DFT results

formula; space group; theory; result
cubic Ba4Bi3MgO12; Im-3m; r²SCAN; "formation energy relative to the convex hull 14 meV per atom; cohesion energy 4.66 eV per atom; DOS(E_F) 0.08 per eV per atom; bare electronic specific heat coefficient γ 4.0 mJ/(mol K²); mass per unit volume 7.53 g/cm³; E_form (SOC) -2.049 eV per atom"
cubic Ti3AlC; Pm-3m; PBEsol+DMFT; γ 7.700 mJ/(mol K²)
Cu5Sn4 with aluminum occupying 6 out of 12 tin sites; -; r²SCAN; "volume change on formation from the elements -2.27 %; enthalpy of formation -0.104 eV/atom; energy above competing phases 0.068 eV/atom"
Mg5Au4Ga; P4/mmm; r²SCAN; "formation energy relative to the convex hull 20 meV per atom; cohesion energy 3.02 eV per atom; DOS(E_F) 0.29 per eV per atom; bare electronic specific heat coefficient γ 6.8 mJ/(mol K²); mass per unit volume 9.18 g/cm³; E_form (SOC) -0.521 eV per atom"